{"formula": "Ti4Ca5O13", "sg": "Cmc2_1", "xc": "r2SCAN meta-GGA", "ion-clamped dielectric constant (r²SCAN)": 5.19}
{"formula": "CuTmS2", "sg": "Pnma", "xc": "r2SCAN meta-GGA", "ion-clamped dielectric constant (r²SCAN)": 7.08}
{"formula": "ZrCuNaS3", "sg": "Pnma", "xc": "r2SCAN meta-GGA", "ion-clamped dielectric constant (r²SCAN)": 6.83}
{"formula": "BVO", "sg": "C2", "xc": "r2SCAN meta-GGA", "ion-clamped dielectric constant (r²SCAN)": 4.53}
{"formula": "lanthanum zirconate", "sg": "Fd-3m", "xc": "r2SCAN meta-GGA", "ion-clamped dielectric constant (r²SCAN)": 4.46}
{"formula": "ZnCaSi2O6 clinopyroxene", "xc": "r2SCAN meta-GGA", "ion-clamped dielectric constant (r²SCAN)": 3.06}
{"formula": "BaCO3", "sg": "R-3c", "xc": "r2SCAN meta-GGA", "ion-clamped dielectric constant (r²SCAN)": 2.55}
{"formula": "TaBO4", "sg": "I41/amd", "xc": "r2SCAN meta-GGA", "ion-clamped dielectric constant (r²SCAN)": 4.78}
{"formula": "Cs2K2OI2", "sg": "I4/mmm", "xc": "r2SCAN meta-GGA", "ion-clamped dielectric constant (r²SCAN)": 2.87}
{"formula": "Bi3Li4SbSe8", "sg": "R-3m", "xc": "r2SCAN meta-GGA", "ion-clamped dielectric constant (r²SCAN)": 10.94}
{"formula": "Sn2CdBeP4", "sg": "I-4", "xc": "r2SCAN meta-GGA", "ion-clamped dielectric constant (r²SCAN)": 10.34}
{"formula": "olivine-type Mg2SiS4", "xc": "r2SCAN meta-GGA", "ion-clamped dielectric constant (r²SCAN)": 4.61}
{"formula": "InCdAsTe", "sg": "Pmn2_1", "xc": "r2SCAN meta-GGA", "ion-clamped dielectric constant (r²SCAN)": 10.42}
{"formula": "MgSc2O4", "sg": "Fd-3m", "xc": "r2SCAN meta-GGA", "ion-clamped dielectric constant (r²SCAN)": 3.71}